{"formula": "Rb3CsI8", "sg": "Cm", "xc": "PBEsol", "conventional cell volume [Å³]": 1211, "number of atoms in the cell": 24}
{"formula": "GaSr3Ge3", "sg": "C2/m", "xc": "r2SCAN", "cell volume [Å³]": 751.5, "number of atoms in the cell": 28}
{"formula": "rock-salt LaSb", "sg": "Fm-3m", "xc": "PET-OMAD-S (machine-learned potential)", "volume of the unit cell (Z = 4) [Å³]": 273.1, "volume per atom [Å³]": 34.14}
{"formula": "LiK5Sb2", "sg": "R-3m", "xc": "optB88-vdW", "cell volume (hexagonal axes) [Å³]": 894.3, "number of formula units Z": 3}
{"formula": "B27 titanium monosilicide", "xc": "PBE", "unit cell volume [Å³]": 119.6, "number of atoms in the cell": 8, "volume per atom [Å³]": 14.95}
{"formula": "scheelite-type sodium cerium double molybdate", "sg": "I-4", "xc": "r2SCAN", "unit-cell volume [Å³]": 325.4, "number of atoms in the cell": 24, "volume per atom [Å³]": 13.56}
{"formula": "zinc-blende SiGe", "xc": "TPSS", "unit-cell volume (8 atoms) [Å³]": 174.8}
{"formula": "TiMnBr4", "sg": "P-3m1", "xc": "r2SCAN+U+rVV10", "unit cell volume (Z = 1) [Å³]": 161.9}
{"formula": "rhombohedral molybdenum(IV) sulfide", "xc": "r2SCAN+rVV10", "unit cell volume (hexagonal axes) [Å³]": 162.0, "number of formula units Z": 3}
{"formula": "RhCa2O4", "sg": "Cmce", "xc": "PBEsol", "volume of the unit cell [Å³]": 341.8, "number of atoms in the cell": 28}
{"formula": "Ga2TeS", "sg": "R-3m", "xc": "PBEsol", "unit cell volume (hexagonal axes) [Å³]": 249.9, "number of formula units Z": 3}
{"formula": "Al2TeSe2", "sg": "Cmc21", "xc": "r2SCAN+rVV10", "conventional cell volume (Z = 4) [Å³]": 546.6}
{"formula": "Sc2SiTe", "sg": "R3m", "xc": "revTPSS", "conventional cell volume (hexagonal axes, 12 atoms) [Å³]": 275.0}
{"formula": "Al3CuOs", "sg": "P3m1", "xc": "r2SCAN", "volume of the unit cell [Å³]": 76.80, "number of formula units Z": 1}
{"formula": "BaMgCu2V2O8", "sg": "P-3", "xc": "PBEsol", "unit cell volume (Z = 1) [Å³]": 170.7}
{"formula": "NbTa2CoBa4O12", "sg": "R-3m", "xc": "r2SCAN", "unit-cell volume (hexagonal axes, Z = 6) [Å³]": 1648}